MnCoAl5 in Cmcm
functional: r2SCAN
volume of the conventional unit cell (Z = 8): 787.4 Å³

hexagonal GeSb4Te7 in P-3m1
functional: r2SCAN+rVV10
unit cell volume (12 atoms): 381.4 Å³

AgCuSi in P-6m2
functional: r2SCAN-L
unit-cell volume (Z = 1): 44.96 Å³

AlBe2PSe2 in Cmc21, orthorhombic
functional: HSE06
unit cell volume: 439.2 Å³
number of formula units Z: 4
volume per atom: 18.30 Å³